| Formula | Space group | Method | Remark | Result |
|---|---|---|---|---|
| KAl3(SO4)2(OH)6 | R-3m | vdW-DF-cx | - | conventional cell volume (hexagonal axes, Z = 3) 730.1 Å³ |
| HfTi2C3 | P3m1 | MS0 | - | conventional cell volume (Z = 1) 84.57 Å³; volume per atom 14.10 Å³ |
| La2FeAlS6 | Fm-3m | PBEsol | - | conventional cell volume (40 atoms) 756.1 Å³ |
| Cs2CrVBr6 | C2/m | r2SCAN+U+rVV10 | - | conventional cell volume (Z = 2) 624.8 Å³; volume per atom 31.24 Å³ |
| Li2SiS3 | Cmc21 | r2SCAN+rVV10 | - | conventional cell volume (24 atoms) 462.7 Å³ |
| 2H-tungsten disulfide | P63/mmc | r2SCAN+rVV10+SOC | - | conventional cell volume 108.6 Å³; number of formula units Z 2; volume per atom 18.11 Å³ |
| In4GeSb2Se | Fmm2 | r2SCAN | - | conventional cell volume 1039 Å³; number of atoms in the cell 32 |
| Cd5STe4 | Imm2 | MACE-MPA-0 (machine-learned potential) | - | conventional cell volume 686.1 Å³; number of formula units Z 2 |
| Be2GeSiAs3P | P1 | PBEsol | - | conventional cell volume 149.4 Å³; number of atoms in the cell 8 |
| TiTaCo6 | P4/mmm | EAM (force field) | - | conventional cell volume (Z = 1) 99.88 Å³; volume per atom 12.49 Å³ |
| NbPSe | C2/m | SevenNet-0 (machine-learned potential) | - | conventional cell volume (Z = 4) 218.2 Å³ |
| HfCuGa | P63/mmc | r2SCAN+rVV10 | - | conventional cell volume 94.74 Å³; number of atoms in the cell 6; volume per atom 15.79 Å³ |
| B2NSb | P3m1 | SevenNet-0 (machine-learned potential) | doubtful: it relaxed to a cell whose proportions differ from the given one's by over 8% | conventional cell volume 45.15 Å³; number of formula units Z 1; volume per atom 11.29 Å³ |
| cobalt monoboride | Pnma | PBE | - | conventional cell volume 62.37 Å³; number of atoms in the cell 8 |
| Ga2ScB3As6 | P3m1 | PET-OMAD-S (machine-learned potential) | - | conventional cell volume 218.6 Å³; number of formula units Z 1 |
| TaNbHf3Mn | R3m | MACE-MPA-0 (machine-learned potential) | - | conventional cell volume (hexagonal axes, Z = 3) 343.2 Å³ |
| GaAl2PAs2 | I-4m2 | LDA | - | conventional cell volume (12 atoms) 258.8 Å³ |
| GeSc2Te4 | R3m | LDA | - | conventional cell volume (hexagonal axes, 21 atoms) 571.6 Å³ |
| CuPt-ordered GaAlAs2 | R3m | PBE+D3(BJ) | - | conventional cell volume (hexagonal axes) 274.6 Å³; number of formula units Z 3; volume per atom 22.88 Å³ |
| In2GeSiO7 | Cm | r2SCAN | - | conventional cell volume (22 atoms) 275.0 Å³ |
| Bi2In2Te2Se3 | R-3m | optB86b-vdW | - | conventional cell volume (hexagonal axes, 27 atoms) 852.4 Å³ |
| Mg2NiCu | Fm-3m | HSE06 | - | conventional cell volume 235.5 Å³; number of formula units Z 4 |
| HgGaAlS3Se | P1 | LDA | - | conventional cell volume 155.3 Å³; number of formula units Z 1 |
| W4Ru5Ag | C2/m | PBEsol | - | conventional cell volume 290.8 Å³; number of atoms in the cell 20 |